Computed values

Task: estimate the r²SCAN+rVV10 result for YSi3 [I4/mmm, no. 139].
Answer: unit-cell volume 561.0 Å³ and number of formula units Z 8

Task: estimate the r²SCAN result for MnTi2O6 [P2_1/c, no. 14].
Answer: conventional cell volume 180.0 Å³, number of atoms in the cell 18 and volume per atom 10.00 Å³